r²SCAN gives Ir3InAl2 (P4/mmm) a resistivity–mean free path product along the worst axis of 16.1 ×10⁻¹⁶ Ω m².
r²SCAN predicts that K2H7P3O9 (P-1) has a second-order elastic constant C45 of 2.5 GPa, a second-order elastic constant C46 of -0.8 GPa and a second-order elastic constant C56 of 2.5 GPa.
r2SCAN + spin-orbit coupling predicts that holes in MgZnSe2 (Pmn21) has a thermopower S with 1e+18 carriers/cm³ at 900 K of 698 uV/K, a thermopower S with 1e+19 carriers/cm³ at 900 K of 500 uV/K, a thermopower S with 1e+20 carriers/cm³ at 900 K of 305 uV/K and a thermopower S with 1e+21 carriers/cm³ at 900 K of 136 uV/K.
PET-OMat-S (machine-learned potential) gives Ta4Nb4Mo (I4/mmm, No. 139) a formation energy from the elements of -0.04 eV per atom.
GGA-PBEsol predicts that Cs3AuF6 (P-1, No. 2) (at 4 GPa) (remark: without LO-TO splitting) has a maximum zone-center phonon frequency (no LO-TO splitting) of 600 1/cm.
r²SCAN gives Y2MgCo9 (R3m) a magnetisation μ_0M of 0.94 T.
r2SCAN+rVV10 gives amorphous Se-Ge-Ga-Te (25 at.% Ge, 19 at.% Ga and 10 at.% Te, balance Se) (remark: a learned potential made the glass; this method failed its lab check; its conductivities tend to be low) a harmonic Allen-Feldman heat conductivity at room temperature of 0.194 W/(m K) and a heat diffusivity at room temperature of 0.135 mm²/s.
r2SCAN + spin-orbit coupling gives BaBi2Se4 (Cmcm, No. 63) (remark: The undoped crystal's own electrons and holes change the coefficient by 10 μV/K or more up to 10¹⁹ per cm³ at 600 K and up to 10²⁰ at 900 K, and the second set's often at heavier doping and lower temperature too. Those values, of which some even have their sign reversed, hang on the gap, and on giving electrons and holes the same relaxation time. r2SCAN usually makes a gap too narrow. HSE06 gives these bands a gap of 0.38 eV) a Seebeck coefficient at zero doping and 300 K with 1/τ(E) ∝ DOS(E) of -418 uV/K, a Seebeck coefficient at zero doping and 600 K with 1/τ(E) ∝ DOS(E) of -208 uV/K and a Seebeck coefficient at zero doping and 900 K with 1/τ(E) ∝ DOS(E) of -139 uV/K.
r²SCAN predicts that Na3Al(HPO4)(PO4)(OH) (C2/m, No. 12) has a frequency of the highest polar LO mode of 3777 1/cm.
r2SCAN+U predicts that cesium hexachlorouranate(IV) (Cs2UCl6) (P-3m1, No. 164) has a K/μ of 1.97, a v_l of 2.44 km/s, a shear wave velocity of 1.34 km/s, a Debye velocity of 1.50 km/s, a θ_D of 138 K and a κ_min of 0.27 W/(m K).
r²SCAN predicts that NdGa3(BO3)4 (R32) (remark: 4f levels left out) has a hull distance of 8 meV per atom and a ρ of 4.99 g/cc.
TM predicts that Sn3Se4 (C2/m, No. 12) has an electronic density of states near the Fermi level (within about 0.2 eV) of 0.402 states/eV per atom.
r²SCAN predicts that La3GdN4 (P1, No. 1) has a formation energy from the elements of -1.57 eV per atom.
r2SCAN+rVV10 predicts that SnGe2Te2Se (Cmc21) has an effective mass of electrons of 0.50 m0.
r2SCAN with HSE06 band edges gives Sn replacing In in wolframite indium niobate (under the most favorable growth conditions for the defect) a formation energy (charge +1, Fermi level at VBM) of -3.38 eV.
r²SCAN predicts that Li2V2O3(PO4)2 (P21212) has an average Bader volume per Li atom of 3.3 Å3, an average Bader volume per V atom of 7.2 Å3, an average Bader volume per P atom of 2.9 Å3 and an average Bader volume per O atom of 17.0 Å3.
r²SCAN gives BaZrSi2O7 (C2, No. 5) a number of electrons in occupied 5p states per Ba atom of 5.9, a band center ε_5p − E_VBM of occupied Ba states of -9.83 eV, a number of electrons in occupied 4d states per Zr atom of 1.7, a band center ε_4d − E_VBM of occupied Zr states of -3.25 eV, a number of electrons in occupied 3p states per Si atom of 0.9 and a band center ε_3p − E_VBM of occupied Si states of -4.01 eV.
r2SCAN with HSE06 band edges gives Ti replacing Al in Al2Si2O7 (C2/c, No. 15) a photoluminescence linewidth at room temperature for recombination of a valence-band hole with the defect in charge state 0 of 0.79 eV.
r2SCAN with HSE06 band edges gives a vacant Mg site in Ca4MgSi2N6 (Fddd, No. 70) (under the most favorable growth conditions for the defect) a formation energy (charge +2, Fermi level at VBM) of 3.85 eV, a formation energy (charge +1, Fermi level at VBM) of 4.06 eV, a formation energy (charge -1, Fermi level at VBM) of 4.62 eV and a formation energy (charge -2, Fermi level at VBM) of 5.70 eV.
r²SCAN gives ScTiCu (P4/nmm) a formation energy from the elements of -0.11 eV per atom.
PBEsol+DMFT gives Nb6AlSb (Pm-3, No. 200) (superlattice with a 1 + 1 repeat) a maximum dynamically screened moment of a d shell in the paramagnetic state of 0.172 μB, a largest instantaneous d-shell moment m_inst of 1.742 μB and a quasiparticle mass enhancement of 1.128.
Measurements on Gd2Mo3O12 (phase not stated) find a density of 4.6 g/cm³. r²SCAN gives β-gadolinium molybdate (P-421m, No. 113) a modulus of rigidity of 30.7 GPa, a Young's modulus (Y) of 79.0 GPa, a ν of 0.29, a ρ of 4.47 g/cc, a K of 62.2 GPa and a universal anisotropy index A^U of 0.07.
r²SCAN predicts that LiZnPS4 (I-4) has a ρ of 2.57 g/cc, an E_compound − E_competing phases of -11 meV per atom and a cohesion energy of 3.40 eV per atom.
r²SCAN predicts that InAsO3 (R3m, No. 160) (at 600 kelvin) has a 50% thermal conductivity accumulation frequency at 100 nm grain size of 61 1/cm and a 90% thermal conductivity accumulation frequency at 100 nm grain size of 128 1/cm.
r²SCAN predicts that the Ta2NbRh3 (111) surface (Pmma, No. 51) has a work function φ of 4.21 eV.
r²SCAN gives Li3YBi2S6 (C2/m) a minimum lithium–sulfur bond distance d_min of 2.71 angstrom, a minimum yttrium–sulfur bond distance d_min of 2.75 angstrom and a minimum bismuth–sulfur bond distance d_min of 2.80 angstrom.
r²SCAN gives Pt2GaGe (P21/m, No. 11) an ε′(633 nm) of 6.6 and an imaginary relative permittivity (2nk) at 633 nm of 21.
r2SCAN+U predicts that MgHfV2O6 (P1, No. 1) has a second-order elastic constant C45 of 6.2 GPa, a second-order elastic constant C46 of 3.5 GPa and a second-order elastic constant C56 of -1.1 GPa.
r²SCAN predicts that BaZnBe2(BO3)2F2 (P-3) (at 600 K) has a phonon thermal conductivity in the a direction inside one 100 nm grain of 3.2 W/(m K), a b-axis lattice thermal conductivity of a single 100 nm grain of 3.2 W/(m K) and a c-axis lattice thermal conductivity of a single 100 nm grain of 1.2 W/(m K).
HSE06 + spin-orbit coupling predicts that electrons in LaCuSe2 (P21/c) has a thermopower S with 1e+18 carriers/cm³ at 600 K of -498 uV/K, a thermopower S with 1e+19 carriers/cm³ at 600 K of -305 uV/K, a thermopower S with 1e+20 carriers/cm³ at 600 K of -145 uV/K and a thermopower S with 1e+21 carriers/cm³ at 600 K of -72 uV/K.
r²SCAN gives S replacing Cl (1-fold site) in Rb2PdHg2Cl8 (C2/m, No. 12) (substitution level 1/16) a M_tot per cell of 1 μB and a maximum site-projected spin moment of 0.367 μB.
r²SCAN predicts that Zn2VIO7 (Pc) has a hole mass 15° off [101] of 2.3 m0, a hole mass 13° off [10−1] of 3.8 m0 and a hole effective mass along the b axis of 6.2 m0.